First-principles data

- D022 TiAl<sub>3</sub>: revPBE+D3 V/N 15 Å3/atom
- monoclinic Cd<sub>2</sub>Sn<sub>2</sub>SbP<sub>3</sub> in C2: HSE06 V/N 28 Å3/atom